| Compound | Symmetry | Method | Calculated Eg [eV] |
|---|---|---|---|
| SSc2Te2 | R-3m | hybrid DFT (HSE06) | 0.47 |